Computed values

With r²SCAN, we obtain for NaCl-type potassium iodide a unit cell volume (8 atoms) of 357.1 Å³. With r2SCAN+rVV10, we obtain for ZnCu₂PdY₄ (R3̄m) a unit cell volume (hexagonal axes, 24 atoms) of 506.9 Å³. Calculations on CuCoZr₄ (P4/mcc) with r²SCAN yield a unit cell volume of 224.5 Å³, a number of formula units Z of 2 and a volume per atom of 18.71 Å³. Calculations on RhIr₂Mg₆ (P3̄m1) with r²SCAN yield a unit cell volume (9 atoms) of 146.9 Å³ and a volume per atom of 16.33 Å³. Calculations on Pt2RhAuZn2 (I4/mmm) with r²SCAN yield a unit cell volume of 351.0 Å³, a number of formula units Z of 4 and a volume per atom of 14.63 Å³. Calculations on Ga₂AlPAs₂ (C2/m) with HSE06 yield a unit cell volume of 215.9 Å³ and a number of formula units Z of 2. Calculations on Mn₂BaO₄ (I4₁/a) with r²SCAN yield a unit cell volume of 385.6 Å³, a number of formula units Z of 4 and a volume per atom of 13.77 Å³. Calculations on CoPd4Ga5 (P4/mmm) with MACE-MPA-0 (machine-learned potential) yield a unit cell volume of 143.4 Å³, a number of formula units Z of 1 and a volume per atom of 14.34 Å³. With SCAN, we obtain for Al₂Li₃ (R3̄m) a unit cell volume (hexagonal axes) of 241.5 Å³, a number of atoms in the cell of 15 and a volume per atom of 16.10 Å³. With r²SCAN, we obtain for PtV₇ (Pm3̄) a unit cell volume of 108.3 Å³ and a number of atoms in the cell of 8. Calculations on CrZrMg₂N₄ (P2/m) with r²SCAN yield a unit cell volume of 82.89 Å³, a number of formula units Z of 1 and a volume per atom of 10.36 Å³. Calculations on TiRu₄Ta₃ (I4/mmm) with r2SCAN+rVV10+SOC yield a unit cell volume (16 atoms) of 244.3 Å³.